First-principles data

Sc$_{2}$MgRh$_{3}$ [P-3m1, No. 164] was studied in r2SCAN, where its shear modulus G equals 65.2 GPa, its Young's modulus (Y) equals 170 GPa, its Poisson's ratio ν equals 0.30, its density equals 7.35 g cm⁻³, its bulk modulus (K) equals 143 GPa and its A^U equals 0.02.